Simulation summary

alpha-NaFeO2-type KBiS$_2$; r2SCAN+rVV10; crystal density 4.83 g cm⁻³; decomposition energy (negative if stable) -74 meV per atom; energy of cohesion 3.36 eV/atom
Au2InAl2 in P-3m1; r²SCAN; crystal density 9.49 g cm⁻³; decomposition energy (negative if stable) 96 meV per atom; energy of cohesion 3.59 eV/atom; total density of states (TDOS) at E$_F$ 0.30 per eV per atom
RbVCl$_3$ in #194; r²SCAN; crystal density 3.12 g cm⁻³; decomposition energy (negative if stable) -45 meV per atom; energy of cohesion 3.85 eV/atom
Li$_2$FeTcO$_6$ in #146; r2SCAN+U; crystal density 4.48 g cm⁻³
Sr$_2$Lu$_6$O$_{11}$ in #1; r²SCAN; crystal density 8.96 g cm⁻³; decomposition energy (negative if stable) 46 meV per atom; energy of cohesion 6.85 eV/atom
NaPd in P-6m2; r²SCAN; crystal density 6.27 g cm⁻³; decomposition energy (negative if stable) 72 meV per atom; energy of cohesion 2.65 eV/atom; total density of states (TDOS) at E$_F$ 0.30 per eV per atom
CsK$_2$As$_7$P$_4$ in #2; r2SCAN+rVV10; crystal density 3.41 g cm⁻³; decomposition energy (negative if stable) 31 meV per atom; energy of cohesion 3.06 eV/atom
AgZnF$_4$ in #14; r2SCAN+rVV10; crystal density 5.45 g cm⁻³; decomposition energy (negative if stable) 30 meV per atom; energy of cohesion 3.35 eV/atom
Ba$_7$PbCl$_{16}$ in #225; r2SCAN+rVV10; crystal density 3.78 g cm⁻³; decomposition energy (negative if stable) 21 meV per atom; energy of cohesion 4.47 eV/atom
half-Heusler TiPdSb; GGA-PBE; crystal density 7.52 g cm⁻³; decomposition energy (negative if stable) 49 meV per atom; energy of cohesion 4.38 eV/atom; total density of states (TDOS) at E$_F$ 1.75 per eV per atom
KH$_4$ClF$_4$ in #3; r2SCAN+rVV10; crystal density 1.71 g cm⁻³; energy of cohesion 3.31 eV/atom
TlSbSe$_2$ in #11; r²SCAN; crystal density 6.89 g cm⁻³; decomposition energy (negative if stable) -10 meV per atom; energy of cohesion 2.81 eV/atom
BaCa2I3Br3 in P2/m; GGA-PBE; crystal density 2.65 g cm⁻³; decomposition energy (negative if stable) 41 meV per atom; energy of cohesion 3.42 eV/atom
β-PdBi$_2$; r²SCAN; crystal density 11.50 g cm⁻³; energy of cohesion 3.04 eV/atom; total density of states (TDOS) at E$_F$ 0.43 per eV per atom [experiment: density = 11.87 g/cm³ (β, X-ray density)]
VOBr in I4/m; GGA-PBE; crystal density 4.65 g cm⁻³; decomposition energy (negative if stable) 81 meV per atom; energy of cohesion 4.88 eV/atom; total density of states (TDOS) at E$_F$ 0.30 per eV per atom [experiment: VOBr (Pmmn): density = 4.53 g/cm³ (X-ray density)]
Cd$_3$V$_2$O$_8$ in #12; r²SCAN; crystal density 5.49 g cm⁻³; decomposition energy (negative if stable) -4 meV per atom; energy of cohesion 4.75 eV/atom